First-principles data

crystal  symmetry  system  theory  remark  result
Cs$_3$Rb$_2$VF$_9$ (cesium rubidium vanadium fluoride)  P$\bar{1}$, triclinic  -  r²SCAN+U shifted to the HSE06 gap  -  E$_{onset}$ (direct absorption, α = 1/μm) 4.29 eV; theoretical onset energy in excess of the band gap E$_g$ 0.88 eV; E$_{onset}$ (direct absorption, α = 10/μm) 6.66 eV; α$_{dir}$(589 nm) 0.00 per μm; maximum theoretical PV efficiency for a 0.5-micrometer-thick absorber (direct absorption only) 0.0 %
LaCuSnS3  Ama2  -  DFT (PBEsol)  -  lowest optical phonon frequency at Γ (imaginary shown as negative) 45.76 1/cm; orientationally averaged electronic relative permittivity ε$_r$,∞ 9.425; mean long-wavelength refractive index 3.070
Sr$_2$Pt$_8$As (strontium platinum arsenide)  Amm2, orthorhombic  -  r2SCAN meta-GGA  -  Fermi-level DOS including spin-orbit effects 0.49 per eV per atom
AgS$_2$ (silver sulfide)  Fmmm, orthorhombic  2D form, 3 ML  DFT-LDA  -  average DOS within approximately ±0.2 eV of the Fermi level 0.128 states/eV per atom
Ba2BiMgO6  Fm-3m  -  HSE06 hybrid DFT  -  theoretical spin-resolved band gap (one channel) 3.15 eV
VSe (vanadium selenide)  P6$_3$/mmc, hexagonal  -  r²SCAN and HSE06  -  highest infrared-active longitudinal optical mode frequency 274 1/cm
monolayer GeSe on Bi(0001)  -  -  r²SCAN+rVV10  -  unrelaxed separation energy per unit area 0.385 J/m^2; interface distance d 3.17 Å; contact work function 4.11 eV; vacuum-level shift ΔE$_{vac}$ upon sheet adsorption 0.240 eV
laurionite-type Pb(OH)Br  -  CB electrons  HSE06 with spin–orbit coupling  -  maximum power factor per unit relaxation time (PF/τ) at 300 K 10 ×10¹⁰ W/(m K² s); maximum power factor per unit relaxation time (PF/τ) at 600 K 21 ×10¹⁰ W/(m K² s); maximum power factor per unit relaxation time (PF/τ) at 900 K 30 ×10¹⁰ W/(m K² s)
rhombohedral Bi$_2$Se$_3$ (0001) grown on trigonal InSiTe$_3$ (0001)  -  -  r²SCAN+rVV10  -  ideal work of separation (W$_{sep}$) 0.28 J/m^2; smallest cross-interface atomic separation 3.83 Å
SbSiSe3  R-3  electrons  r²SCAN with spin–orbit coupling  The undoped crystal's own electrons and holes change the coefficient by 10 μV/K or more up to 10¹⁸ per cm³ at 900 K, and the second set's often at heavier doping and lower temperature too. Those values hang on the gap, and on giving electrons and holes the same relaxation time. r2SCAN usually makes a gap too narrow. HSE06 gives these bands a gap of 0.89 eV  Seebeck coefficient α for a doping density of 1e+18/cm³ at 900 K -337 μV/K; Seebeck coefficient α for a doping density of 1e+19/cm³ at 900 K -371 μV/K; Seebeck coefficient α for a doping density of 1e+20/cm³ at 900 K -228 μV/K; Seebeck coefficient α for a doping density of 1e+21/cm³ at 900 K -111 μV/K
BaMg$_2$(AsO$_4$)$_2$  R$\bar{3}$, rhombohedral  -  r²SCAN shifted to the HSE06 gap  -  refractive index n (λ → ∞) 1.72; ε$_∞$ 2.96; index of refraction at 589 nm 1.74; zero-frequency electronic birefringence Δn(0) 0.009; birefringence at 589 nm 0.010; ν$_d$ 58
CaMgF$_4$ (calcium magnesium fluoride)  C2/c, monoclinic  -  r²SCAN shifted to the HSE06 gap  -  refractive index n (λ → ∞) 1.42; ε$_∞$ 2.03; index of refraction at 589 nm 1.43; zero-frequency electronic birefringence Δn(0) 0.012; birefringence at 589 nm 0.012; ν$_d$ 110
MgZn$_6$Se$_7$ (magnesium zinc selenide)  R3m, rhombohedral  neutral V$_{\mathrm{Se}}$ (site 6 of 7), supercell size: 42 atoms  PBEsol+D3(BJ)  -  theoretical maximum gap around the Fermi energy 1.341 eV; theoretical gap between the highest occupied and lowest unoccupied levels 1.341 eV
AmAsO4  I41/a  at 300 K  r2SCAN meta-GGA  -  phonon frequency below which 50% of the heat is carried 48 1/cm; phonon frequency below which 90% of the heat is carried 185 1/cm
KNiCl$_3$ (potassium nickel chloride)  Pm$\bar{3}$m, cubic  in the KHgCl$_3$ lattice  HSE06 hybrid DFT  -  ν$_H$ 0.180; longitudinal wave velocity of the polycrystalline aggregate 3.057 km s⁻¹; speed of sound (shear waves, polycrystal) 1.909 km s⁻¹; elastic Debye temperature θ$_D$ 202.7 K
ScPtZnIn intermetallic  F$\bar{4}$3m, cubic  -  r2SCAN meta-GGA  -  PDOS(E$_F$) of scandium 3d orbitals per eV per atom of Sc 0.81; PDOS(E$_F$) of platinum 5d orbitals per eV per atom of Pt 0.22; PDOS(E$_F$) of zinc 3d orbitals per eV per atom of Zn 0.012; PDOS(E$_F$) of indium 5s orbitals per eV per atom of In 0.028; PDOS(E$_F$) of indium 5p orbitals per eV per atom of In 0.34
TiV$_2$S$_7$ (titanium vanadium sulfide)  P2$_1$/m, monoclinic  -  r²SCAN+rVV10  the magnetic order is undecided  largest local moment 1.28 μB; saturation magnetization 0.13 T; absolute DOS spin polarization at E$_F$ 97 %; magnetic energy difference ΔE = E$_{other}$ − E$_{FM}$ (lowest-energy other order) 2 meV per magnetic atom
Mg$_2$Pd$_4$InSb (magnesium palladium indium antimonide)  R$\bar{3}$m, rhombohedral  -  r2SCAN meta-GGA  -  DOS at the Fermi level 0.33 per eV per atom
Tl3RhPa2Se6  C2/m  -  r²SCAN+rVV10  -  electric field gradient V$_{zz}$ at Rh 5.82 ×10²¹ V/m²; η$_Q$(Rh) 0.17
Ti2VMoN2  Imm2  -  optPBE-vdW  -  average DOS within approximately ±0.2 eV of the Fermi level 0.773 states/eV per atom
CsI$_2$ (cesium iodide)  C2/m, monoclinic  -  HSE06 hybrid DFT  -  lowest optical phonon frequency at Γ (imaginary shown as negative) 11.52 1/cm
PbPu(BO$_3$)$_2$  R$\bar{3}$, rhombohedral  -  r²SCAN shifted to the HSE06 gap  -  n$_{⊥c}$ (λ = 589 nm) 2.06; index of refraction along c at a wavelength of 589 nm 1.99
Cu2HgIn2S5  Cm  interstitial H, in the growth that favours it most  r²SCAN with HSE06 band edges  -  E$_f$(q = +1, E$_F$ = E$_{VBM}$) 0.71 eV; E$_f$(q = 0, E$_F$ = E$_{VBM}$) 1.45 eV; E$_f$(q = -1, E$_F$ = E$_{VBM}$) 2.63 eV
GdCu$_2$Zn$_3$ intermetallic  P6/mmm, hexagonal  -  r2SCAN meta-GGA  -  ρλ along the worst axis 13.6 ×10⁻¹⁶ Ω m²